DFT results

## GaZn2Mg3 [P4/mmm]
r2SCAN results
energy above the convex hull: 77 meV/atom
cohesive energy: 1.90 eV per atom
DOS(E_F): 0.30 per eV per atom
bare Sommerfeld coefficient: 4.20 mJ/(mol K²)
crystal density: 4.25 g/cm³

## Al2Pt9Fe [P4/mmm]
r2SCAN results
energy above the convex hull: 10 meV/atom
cohesive energy: 5.83 eV per atom
DOS(E_F): 0.67 per eV per atom
bare Sommerfeld coefficient: 19.0 mJ/(mol K²)
crystal density: 17.57 g/cm³
formation energy with SOC: -0.556 eV per atom

## Sn2Pd3RhLa2 [P3m1]
r2SCAN results
energy above the convex hull: 37 meV/atom
cohesive energy: 4.86 eV per atom
DOS(E_F): 0.62 per eV per atom
bare Sommerfeld coefficient: 11.68 mJ/(mol K²)
crystal density: 8.88 g/cm³
formation energy with SOC: -0.846 eV per atom

## MnNa3As2 [Ibam]
r2SCAN results
energy above the convex hull: 68 meV/atom
cohesive energy: 2.58 eV per atom
DOS(E_F): 0.22 per eV per atom
bare Sommerfeld coefficient: 3.06 mJ/(mol K²)
crystal density: 3.17 g/cm³